DFT results

* MgZnSe₂ (P4̄m2, #115), Mgᵢ diffusion, ion charge: 2, path: the easiest: r2SCAN+rVV10 on a learned potential's paths migration barrier 0.65 eV
* PbAm₃I₈ (P3m1, #156): r2SCAN+rVV10 magnetization M 1.8 μB per atom
* InGaNBi (P3m1, #156): DFT (PBEsol) calculated bandgap energy 0.0 eV
* In₃AlP₃As (Pmm2, #25): DFT (r2SCAN) V/N 25 Å³/atom
* C32H22CuN8O4S4 (P1): HSE06+D3(BJ) maximum local spin moment 0.447 μ_B
* PbMgO₃ (R3c, #161): DFT (r2SCAN) V/N 12 Å³/atom
* BaPtGe (P2₁3, #198), hole-type charge carriers: r2SCAN with spin–orbit coupling (remark: The undoped crystal's own electrons and holes change the coefficient by 10 μV/K or more up to 10²¹ per cm³ at 300 K, up to 10²¹ at 600 K and up to 10²¹ at 900 K, and the second set's often at heavier doping and lower temperature too. Those values hang on the overlap, and on giving electrons and holes the same relaxation time. HSE06 gives these bands no gap) peak relaxation-time-normalized power factor at 300 K 0.34 ×10¹⁰ W/(m K² s), peak relaxation-time-normalized power factor at 600 K 1.8 ×10¹⁰ W/(m K² s), peak relaxation-time-normalized power factor at 900 K 4.2 ×10¹⁰ W/(m K² s)
* Pt₈GaSi₂ (C2/m, #12): DFT (r2SCAN) L* 83, CIE 1976 a* coordinate -1, color parameter b* 3, C* 3
* BaFe3PtSb12 (R-3), temperature: 300, grain: 50, mass of: Ba, mass: 39.0: Boltzmann equation in PET-MAD, on a structure that the potential relaxed and DFT didn't, with Ba's mass set to 39 direction-averaged lattice thermal conductivity κ_lat at 300 K from the phonon BTE with a machine learning potential and one element's atomic mass altered 8.10 W/(m K), κL along the highest-κL direction with one element's mass modified (BTE, MLIP, 300 K) 8.77 W/(m K), lowest directional κL at 300 K from the phonon Boltzmann transport equation using a machine-learning interatomic potential, with one element's mass modified 7.76 W/(m K), ratio of κph along the most conductive direction to that along the least conductive at 300 K with one element assigned a different mass (Boltzmann transport, ML force field) 1.13, average isotopically pure lattice thermal conductivity at 300 K (BTE, machine-learning potential, atomic mass of one element changed) 8.15 W/(m K), MLIP-BTE average phonon linewidth normalized by frequency at 300 K with mass substitution on one element 0.64 %
* magnesium aluminum oxide (Cmcm, #63), (001) facet, MgO-terminated, with O beneath, from the bulk band edges: hybrid DFT (HSE06) surface ionization energy 7.4 eV
* Zr₂Ta₂C₃ (C2/m, #12): DFT (r2SCAN) magnetization M 0.0 μB per atom
* TiMnCoRh (F4̄3m, #216): DFT (r2SCAN) Bader partial charge averaged over Ti sites 1.47 e, Bader partial charge averaged over Mn sites 0.54 e, Bader partial charge averaged over Co sites -0.58 e, Bader partial charge averaged over Rh sites -1.43 e